Computed values

LaRuZnGa2 (P4/mmm) | r2SCAN | number of 3d electrons per zinc atom in filled states: 10 | centroid of the occupied Zn 3d PDOS (E_F = 0): -7.16 eV | number of 4s electrons per gallium atom in filled states: 1.2 | centroid of the occupied Ga 4s PDOS (E_F = 0): -6.44 eV | number of 4p electrons per gallium atom in filled states: 2.0 | centroid of the occupied Ga 4p PDOS (E_F = 0): -2.75 eV
Zr3Co2Ru (P4/mmm) | r2SCAN | number of 4d electrons per zirconium atom in filled states: 3.1 | centroid of the occupied Zr 4d PDOS (E_F = 0): -2.55 eV | number of 3d electrons per cobalt atom in filled states: 7.8 | centroid of the occupied Co 3d PDOS (E_F = 0): -2.47 eV | number of 4d electrons per ruthenium atom in filled states: 7.4 | centroid of the occupied Ru 4d PDOS (E_F = 0): -2.74 eV
MoSe4V (P-6m2) | r²SCAN+rVV10 | number of 3d electrons per vanadium atom in filled states: 3.8 | occupied V 3d band center relative to the valence band maximum: -2.41 eV | number of 4d electrons per molybdenum atom in filled states: 5.2 | occupied Mo 4d band center relative to the valence band maximum: -2.86 eV | number of 4p electrons per selenium atom in filled states: 4.3 | occupied Se 4p band center relative to the valence band maximum: -3.32 eV
Ga4LaPd8 (I4/mmm) | r2SCAN | number of 5d electrons per lanthanum atom in filled states: 2.0 | centroid of the occupied La 5d PDOS (E_F = 0): -3.15 eV | number of 4f electrons per lanthanum atom in filled states: 0.2 | centroid of the occupied La 4f PDOS (E_F = 0): -2.34 eV | number of 4d electrons per palladium atom in filled states: 9.3 | centroid of the occupied Pd 4d PDOS (E_F = 0): -3.12 eV
Al3Sc5Sr (P63/mcm) | r2SCAN | number of 3d electrons per scandium atom in filled states: 1.8 | centroid of the occupied Sc 3d PDOS (E_F = 0): -1.19 eV | number of 3p electrons per aluminum atom in filled states: 2.9 | centroid of the occupied Al 3p PDOS (E_F = 0): -1.64 eV
C4H18N2O9P2Zn (P-1) | r²SCAN+rVV10 | number of 2p electrons per carbon atom in filled states: 3.0 | occupied C 2p band center relative to the valence band maximum: -4.83 eV | number of 3p electrons per phosphorus atom in filled states: 1.1 | occupied P 3p band center relative to the valence band maximum: -4.95 eV | number of 2p electrons per oxygen atom in filled states: 5.1 | occupied O 2p band center relative to the valence band maximum: -2.83 eV
Ag3Al2Mg3 (Immm) | r2SCAN | number of 4d electrons per silver atom in filled states: 9.8 | centroid of the occupied Ag 4d PDOS (E_F = 0): -5.72 eV | number of 3p electrons per aluminum atom in filled states: 2.6 | centroid of the occupied Al 3p PDOS (E_F = 0): -3.83 eV
BiNiTe (Pmn21) | r2SCAN | number of 6s electrons per bismuth atom in filled states: 1.9 | centroid of the occupied Bi 6s PDOS (E_F = 0): -11.17 eV | number of 6p electrons per bismuth atom in filled states: 3.1 | centroid of the occupied Bi 6p PDOS (E_F = 0): -3.27 eV | number of 3d electrons per nickel atom in filled states: 8.9 | centroid of the occupied Ni 3d PDOS (E_F = 0): -2.13 eV
Ag4Ba2GaIn3 (P-4m2) | r2SCAN | number of 5p electrons per barium atom in filled states: 6.0 | centroid of the occupied Ba 5p PDOS (E_F = 0): -13.76 eV | number of 4d electrons per silver atom in filled states: 9.8 | centroid of the occupied Ag 4d PDOS (E_F = 0): -4.99 eV | number of 5s electrons per indium atom in filled states: 1.5 | centroid of the occupied In 5s PDOS (E_F = 0): -5.39 eV
EuO2Rb (R-3m) | r2SCAN | number of 2p electrons per oxygen atom in filled states: 5.0 | occupied O 2p band center relative to the valence band maximum: -2.25 eV
Ag2CdS2Se2Sn (Fmm2) | r²SCAN+rVV10 | number of 5p electrons per tin atom in filled states: 2.0 | number of 4p electrons per selenium atom in filled states: 4.8 | occupied Se 4p band center relative to the valence band maximum: -2.83 eV | number of 3p electrons per sulfur atom in filled states: 4.9 | occupied S 3p band center relative to the valence band maximum: -3.29 eV
BaCa2Mg9 (R-3m) | r2SCAN | number of 5p electrons per barium atom in filled states: 6.0 | centroid of the occupied Ba 5p PDOS (E_F = 0): -13.95 eV
MgSbZr (P4/nmm) | r2SCAN | number of 4d electrons per zirconium atom in filled states: 3.4 | centroid of the occupied Zr 4d PDOS (E_F = 0): -1.47 eV | number of 5s electrons per antimony atom in filled states: 1.7 | centroid of the occupied Sb 5s PDOS (E_F = 0): -9.68 eV | number of 5p electrons per antimony atom in filled states: 4.3 | centroid of the occupied Sb 5p PDOS (E_F = 0): -2.93 eV
AgAuGa (P-6m2) | r2SCAN | number of 4p electrons per gallium atom in filled states: 2.4 | centroid of the occupied Ga 4p PDOS (E_F = 0): -3.99 eV
Ba8I4NP3 (R-3m) | r²SCAN+rVV10 | number of 5p electrons per iodine atom in filled states: 5.7 | occupied I 5p band center relative to the valence band maximum: -3.51 eV
NiSbSn (Pmn21) | r2SCAN | number of 5s electrons per antimony atom in filled states: 1.7 | centroid of the occupied Sb 5s PDOS (E_F = 0): -9.35 eV | number of 5p electrons per antimony atom in filled states: 3.3 | centroid of the occupied Sb 5p PDOS (E_F = 0): -3.20 eV
goosecreekite (CaAl2Si6O16·5H2O) | r2SCAN | number of 2p electrons per oxygen atom in filled states: 5.2 | occupied O 2p band center relative to the valence band maximum: -2.56 eV
tetragonal spinel LiNbO4Zn | r2SCAN | number of 3d electrons per zinc atom in filled states: 9.9 | occupied Zn 3d band center relative to the valence band maximum: -4.07 eV | number of 4d electrons per niobium atom in filled states: 2.5 | occupied Nb 4d band center relative to the valence band maximum: -3.50 eV | number of 2p electrons per oxygen atom in filled states: 5.0 | occupied O 2p band center relative to the valence band maximum: -2.19 eV
Bi4Mn2Nb4O23Sr4 (C2/m) | r²SCAN+U | number of 6s electrons per bismuth atom in filled states: 1.8 | occupied Bi 6s band center relative to the valence band maximum: -9.19 eV | number of 6p electrons per bismuth atom in filled states: 1.3 | occupied Bi 6p band center relative to the valence band maximum: -4.37 eV | number of 3d electrons per manganese atom in filled states: 5.0 | occupied Mn 3d band center relative to the valence band maximum: -3.47 eV
Zr8C3As2N3 (P-3m1) | r2SCAN | number of 4p electrons per arsenic atom in filled states: 3.7 | centroid of the occupied As 4p PDOS (E_F = 0): -3.20 eV | number of 2p electrons per nitrogen atom in filled states: 4.1 | centroid of the occupied N 2p PDOS (E_F = 0): -5.07 eV
Bi6S12U (R-3) | r²SCAN+rVV10 | number of 3p electrons per sulfur atom in filled states: 4.6 | occupied S 3p band center relative to the valence band maximum: -1.92 eV
IrNb12Pt3 (Pmmm) | r2SCAN | number of 4d electrons per niobium atom in filled states: 4.2 | centroid of the occupied Nb 4d PDOS (E_F = 0): -2.42 eV | number of 5d electrons per iridium atom in filled states: 7.7 | centroid of the occupied Ir 5d PDOS (E_F = 0): -3.64 eV | number of 5d electrons per platinum atom in filled states: 8.7 | centroid of the occupied Pt 5d PDOS (E_F = 0): -4.46 eV
As2Cu2KLi2 (R-3m) | r2SCAN | number of 4p electrons per arsenic atom in filled states: 4.5 | centroid of the occupied As 4p PDOS (E_F = 0): -2.33 eV
C11H22N2S4 (P21) | r²SCAN+rVV10 | number of 3p electrons per sulfur atom in filled states: 4.1 | occupied S 3p band center relative to the valence band maximum: -2.18 eV